Computed values

Formula & Space group & Functional & Piezoelectric stress coefficient e33 maximized over crystal orientation [C/m2] & Highest longitudinal piezoelectric charge constant d [pC/N] & max. piezo charge constant d (shear mode) [pC/N] & abs(dh) [pC/N] & Maximum longitudinal g coefficient [mV m/N] & Largest squared electromechanical coupling coefficient for thickness vibration [%] \\
\hline
half-Heusler ScPdBi & F-43m & r2SCAN & 0.18 & 1.9 & 3.3 & 0.0 & 8.5 & 0.1 \\
Ba2 Co1 O7 Si2 & P-421m & r²SCAN+U and HSE06 & 0.02 & 0.3 & 1.8 & 0.0 & 3.9 & 0.0 \\